DFT results

When holes in BaSe$_{2}$O$_{5}$ in No. 14 is calculated with HSE06 with spin–orbit coupling (remark: The holes are so heavy that they may hop rather than move in bands, which the calculation assumes), the peak relaxation-time-normalized power factor at 300 K is 10 ×10¹⁰ W/(m K² s), the peak relaxation-time-normalized power factor at 600 K is 18 ×10¹⁰ W/(m K² s) and the peak relaxation-time-normalized power factor at 900 K is 23 ×10¹⁰ W/(m K² s). When n-type carriers in ScNb$_{3}$P$_{6}$O$_{24}$ in No. 146 is calculated with r2SCAN with spin–orbit coupling (remark: The electrons are so heavy that they may hop rather than move in bands, which the calculation assumes), the peak relaxation-time-normalized power factor at 300 K is 5.9 ×10¹⁰ W/(m K² s), the peak relaxation-time-normalized power factor at 600 K is 5.6 ×10¹⁰ W/(m K² s) and the peak relaxation-time-normalized power factor at 900 K is 5.0 ×10¹⁰ W/(m K² s). When holes in GeTe2 in I-42d is calculated with HSE06 with spin–orbit coupling, the max. power factor/τ (Seebeck magnitude ≥ 100 μV/K, T = 300 K) is 3.0 ×10¹⁰ W/(m K² s) and the max. power factor/τ (Seebeck magnitude ≥ 100 μV/K, T = 600 K) is 19 ×10¹⁰ W/(m K² s). We ran r2SCAN with spin–orbit coupling on holes in fergusonite LuNbO4 in C2/c and found that its peak relaxation-time-normalized power factor at 300 K is 9.5 ×10¹⁰ W/(m K² s), its peak relaxation-time-normalized power factor at 600 K is 22 ×10¹⁰ W/(m K² s) and its peak relaxation-time-normalized power factor at 900 K is 25 ×10¹⁰ W/(m K² s). When n-type carriers in β-VNaO$_{3}$ is calculated with r2SCAN with spin–orbit coupling (remark: The electrons are so heavy that they may hop rather than move in bands, which the calculation assumes), the peak relaxation-time-normalized power factor at 300 K is 19 ×10¹⁰ W/(m K² s), the peak relaxation-time-normalized power factor at 600 K is 30 ×10¹⁰ W/(m K² s) and the peak relaxation-time-normalized power factor at 900 K is 33 ×10¹⁰ W/(m K² s). When n-type carriers in Ruddlesden–Popper Ta$_{2}$SrLi$_{2}$O$_{7}$ in No. 139 is calculated with r2SCAN with spin–orbit coupling, the peak relaxation-time-normalized power factor at 300 K is 7.2 ×10¹⁰ W/(m K² s), the peak relaxation-time-normalized power factor at 600 K is 20 ×10¹⁰ W/(m K² s) and the peak relaxation-time-normalized power factor at 900 K is 33 ×10¹⁰ W/(m K² s). When holes in ScPSe$_{2}$S$_{2}$ in No. 2 is calculated with r2SCAN with spin–orbit coupling, the peak relaxation-time-normalized power factor at 300 K is 16 ×10¹⁰ W/(m K² s), the peak relaxation-time-normalized power factor at 600 K is 32 ×10¹⁰ W/(m K² s) and the peak relaxation-time-normalized power factor at 900 K is 42 ×10¹⁰ W/(m K² s). When n-type carriers in barium zirconium oxide BaZr$_{2}$O$_{5}$ in No. 12 is calculated with r2SCAN with spin–orbit coupling, the peak relaxation-time-normalized power factor at 300 K is 4.7 ×10¹⁰ W/(m K² s), the peak relaxation-time-normalized power factor at 600 K is 10 ×10¹⁰ W/(m K² s) and the peak relaxation-time-normalized power factor at 900 K is 15 ×10¹⁰ W/(m K² s).